Simulation summary

When InGa3As4 [#6] is calculated with HSE06, the cell volume V is 194.1 Å³, the number of formula units Z is 1 and the volume per atom is 24.26 Å³.
When Al4PAs3 [R3m] is calculated with LDA, the cell volume V (hexagonal axes) is 521.3 Å³, the number of formula units Z is 3 and the volume per atom is 21.72 Å³.
We ran SevenNet-0 (machine-learned potential) on CsRbSnCl6 [F-43m] and found that its volume of the conventional unit cell is 1203 Å³ and its number of formula units Z is 4.
When Rb2HfO3 [Cmc21] is calculated with r2SCAN0, the unit cell volume is 548.9 Å³ and the number of atoms in the cell is 24.
When NaZn4Bi3 [#166] is calculated with r²SCAN, the volume of the conventional unit cell (hexagonal axes, 24 atoms) is 634.8 Å³.
When Lu2BiTe [#12] is calculated with optPBE-vdW, the unit cell volume is 234.0 Å³, the number of atoms in the cell is 8 and the volume per atom is 29.25 Å³.
We ran r²SCAN on Hf4Fe4Ge7 [I4/mmm] and found that its unit-cell volume (60 atoms) is 921.0 Å³.
We ran r2SCAN+rVV10 on In2Ga3NAs4 [#160] and found that its unit cell volume (hexagonal axes, Z = 3) is 660.8 Å³.
When WTi3 [R-3m] is calculated with EAM (force field), the unit cell volume (hexagonal axes) is 207.1 Å³ and the number of formula units Z is 3.
When Cu4TiGeSe6 [Cm] is calculated with PBEsol (remark: doubtful: it relaxed to a cell whose proportions differ from the given one's by over 8%), the volume of the unit cell (Z = 2) is 509.1 Å³.
We ran HSE12s on ZrTiPbS2 [Cmcm] and found that its conventional cell volume (Z = 4) is 411.4 Å³.
We ran r²SCAN on Mg2ZnBN3 [#194] and found that its volume of the conventional unit cell is 168.8 Å³, its number of atoms in the cell is 14 and its volume per atom is 12.06 Å³.
We ran r²SCAN on Al2SiO5 [#12] and found that its unit cell volume (Z = 2) is 142.2 Å³.
When PbCu2SiS4 [#121] is calculated with HSE06, the unit cell volume is 321.9 Å³ and the number of atoms in the cell is 16.
When ilmenite NiTiO3 [#148] is calculated with SevenNet-l3i5 (machine-learned potential), the volume of the unit cell (hexagonal axes) is 311.6 Å³, the number of atoms in the cell is 30 and the volume per atom is 10.39 Å³.
We ran PET-OMat-S (machine-learned potential) on PtSn4 [#68] and found that its unit cell volume (Z = 4) is 496.7 Å³.